DFT results

Nb3As5O15 in Pnc2 by r2SCAN+rVV10 → ΔEf -1.93 eV atom⁻¹
C49 ZrSi2 by BEEF-vdW → ΔEf -0.63 eV atom⁻¹ [experiment: formation enthalpy = -159.4 kJ/mol, or -0.5507 eV/atom (orthorhombic, 298 K)]
AuIn2 in R-3m by HSE06 → ΔEf -0.07 eV atom⁻¹ [experiment: AuIn2 (Fm-3m): formation enthalpy = -18 kcal/mol, or -0.26 eV/atom (298.15 K)]
LiBaBi in P63/mmc by r2SCAN+rVV10 → ΔEf -1.03 eV atom⁻¹
RbTlIn2Cl4 in P2/m by LDA (remark: doubtful: it includes the strain energy of another functional's geometry) → ΔEf -1.17 eV atom⁻¹
VFeCoNi in Pmmm by r2SCAN → ΔEf -0.13 eV atom⁻¹
TlTi2Te4 in C2/m by r2SCAN+rVV10 → ΔEf -0.72 eV atom⁻¹
TaWSi2C4 in P3m1 by MS-PBEl → ΔEf 0.19 eV atom⁻¹
H6O2ICl in R3m by rVV10 → ΔEf -0.84 eV atom⁻¹
Rh2RuAl4 in R3m by r2SCAN → ΔEf -0.39 eV atom⁻¹
PdPtSe2O6 in P-1 by r2SCAN+rVV10 → ΔEf -0.70 eV atom⁻¹
Cd2Zn8Se3STe6 in Pm by r2SCAN → ΔEf -0.62 eV atom⁻¹
RuNi6Pd2 in Immm by GAM (remark: doubtful: it includes the strain energy of another functional's geometry) → ΔEf 0.07 eV atom⁻¹
Ba2AuO3 in Immm by r2SCAN+rVV10 → ΔEf -2.10 eV atom⁻¹
Al4BAs3Sb2 in Cm by r2SCAN → ΔEf -0.29 eV atom⁻¹
ordered Al0.4Ga0.6As in Imm2 by SG4 → ΔEf -0.31 eV atom⁻¹
ZrCrN2 in P-6 by PET-OMat-S (machine-learned potential) → ΔEf -0.89 eV atom⁻¹
YInSi2O7 in C2 by PBEsol → ΔEf -2.81 eV atom⁻¹
Na3SbSe4 in I-42m by PBEsol → ΔEf -0.63 eV atom⁻¹
Te2SeO7 in Pmn21 by r2SCAN+rVV10 → ΔEf -0.95 eV atom⁻¹
NbWTe4 in P2/m by rVV10 → ΔEf -0.08 eV atom⁻¹
Ba2Zn2Ga2Cr7Sn2O22 in P-3m1 by r2SCAN+U → ΔEf -2.36 eV atom⁻¹
PdTi3Te6 in R-3 by r2SCAN → ΔEf -0.75 eV atom⁻¹
LaCeH2Cl4 in P-6m2 by r2SCAN+rVV10 → ΔEf -2.12 eV atom⁻¹